Simulation summary

Re3N (P-6m2) was studied in DFT (r2SCAN), where its T_c (μ* = 0.10) equals 2.9 K and its T_c (μ* = 0.16) equals 0.85 K.
YAgSn (P63mc) was studied in DFT (r2SCAN), where its T_c (μ* = 0.10) equals 0.00 K and its T_c (μ* = 0.16) equals 0.00 K.
Within DFT (r2SCAN), MoTaC (P4/nmm) is found to have a T_c (μ* = 0.10) of 19 K and a T_c (μ* = 0.16) of 14 K.
Hf (P63/mmc) was studied in DFT (r2SCAN), where its T_c (μ* = 0.10) equals 5.7 K and its T_c (μ* = 0.16) equals 3.4 K.
Within DFT (r2SCAN), HfZr3C4 (Pm-3m) is found to have a T_c (μ* = 0.10) of 0.00 K and a T_c (μ* = 0.16) of 0.00 K.
Within DFT (r2SCAN), AlNiYb (P-62m) is found to have a T_c (μ* = 0.10) of 0.20 K and a T_c (μ* = 0.16) of 0.00 K.
Within DFT (r2SCAN), In₃Rh₂Ti₃ (P-62m) is found to have a T_c (μ* = 0.10) of 0.00 K and a T_c (μ* = 0.16) of 0.00 K.
Within DFT (r2SCAN), PtBaGe (P2₁3) is found to have a T_c (μ* = 0.10) of 0.00 K and a T_c (μ* = 0.16) of 0.00 K.
Within DFT (r2SCAN), V₂GeC MAX phase is found to have a T_c (μ* = 0.10) of 3.5 K and a T_c (μ* = 0.16) of 0.96 K.
AlRhLu (Pnma) was studied in DFT (r2SCAN), where its T_c (μ* = 0.10) equals 1.3 K and its T_c (μ* = 0.16) equals 0.37 K.
Within PBEsol + SOC, Au₃Sc (Pmmn) is found to have a T_c (μ* = 0.10) of 0.00 K and a T_c (μ* = 0.16) of 0.00 K.
Ta3C2 (R-3m) was studied in PBEsol + SOC, where its T_c (μ* = 0.10) equals 0.42 K and its T_c (μ* = 0.16) equals 0.00 K.